compound, space group, system, method, remark, lowest zone-centre optic mode frequency (negative when imaginary) [1/cm]
CuWTi, I4mm, -, SevenNet-l3i5 (machine-learned potential), doubtful: it relaxed to a cell whose proportions differ from the given one's by over 8%, 145.2
CdPb₂S₃, Immm, "(001) biaxial strain, ε_∥ = +4.5%, ε_⊥ = 0", DFT (PBEsol), -, -88.43
NbZr5C6, P-3m1, on the lattice of NbTi5C6, PET-OMAD-S (machine-learned potential), -, 138.9
CO₂ (carbon dioxide), P4₂/mnm, -, r²SCAN+D3(BJ), -, 102.6